Calculated properties

We ran BLYP on lead(II) oxide (PbO) in P4/nmm (remark: it relaxed far from the starting structure) and found that its unit cell volume is 193.4 Å³ and its number of atoms in the cell is 4.
When Fe4Al3Si in P4/mmm is calculated with DFT (r2SCAN), the unit cell volume (Z = 1) is 94.88 Å³.
We ran rVV10 on Ag2MoI4O14 in C2/c and found that its volume of the conventional unit cell is 1250 Å³ and its number of formula units Z is 4.
We ran r2SCAN+SOC on Y4ZrCu in P4/mmm and found that its unit cell volume (Z = 1) is 164.7 Å³.